Calculated properties

compound; space group; case; theory; remark; result; measured
tetragonal Bi5 La8 Te1; No. 82; -; r2SCAN+rVV10; -; D(EF) 0.97 per eV per atom; -
melt-quenched amorphous Si₀.₆₄Ca₀.₂₃Zr₀.₁₃OxNy (N/(N+O) = 0.44); -; -; r2SCAN+rVV10; "a learned potential made the glass; this method failed its lab check; its conductivities tend to be low"; "Allen-Feldman thermal conductivity at 100 K 0.426 W/mK; Allen-Feldman thermal conductivity at 150 K 0.608 W/mK; Allen-Feldman thermal conductivity at 200 K 0.736 W/mK; Allen-Feldman thermal conductivity at 250 K 0.829 W/mK; Allen-Feldman thermal conductivity at 400 K 0.991 W/mK; Allen-Feldman thermal conductivity at 500 K 1.05 W/mK"; -
B31 RhSi; -; -; r2SCAN meta-GGA; -; "bare Drude plasma energy 2.52 eV; lowest unscreened intraband plasma energy over electric-field directions 1.22 eV; solar absorptance of an opaque sample 56 %; visible light transmittance of a 10 nm film 26 %; average interband ε₂ between 800 and 2500 nm 9.4"; RhSi (phase not stated): plasma energy 1.39 eV (unscreened, free-carrier (Drude) response, optical conductivity)
cubic K2 Pb2 S3; No. 199; -; r2SCAN meta-GGA; -; band gap Eg neglecting spin-orbit coupling (r2SCAN) 1.91 eV; -
SrPd3O6; Cmmm; -; r2SCAN meta-GGA; -; "absorption cross section per unit volume of a small sphere in water from 400 to 700 nm 15 μm²/μm³; absorption cross section per unit volume of a small sphere in water from 700 to 1350 nm 3.3 μm²/μm³"; -
melt-quenched amorphous Si₀.₃₃₃₃O₀.₆₆₆₇; -; Ce_Si, Δμ_Ce = 0 (fcc Ce), Δμ_Si = 0 (elemental Si), EF − E_VBM = 0, site average; r2SCAN meta-GGA; "the same calculation in HSE06 failed its lab check; a learned potential made the glass"; "formation energy E^f[X^q] at q = +1 -0.39 eV; formation energy E^f[X^q] at q = 0 -0.32 eV; formation energy E^f[X^q] at q = -1 3.76 eV"; -
tetragonal Cu1 Ni3 Si4 U2; No. 115; -; r2SCAN meta-GGA; -; net magnetic moment μ 0.00 μ_B/atom; -
rhombohedral ordered MgSe₀.₅Te₀.₅; No. 166; -; LAK; -; electron effective mass m* 0.26 m_0; -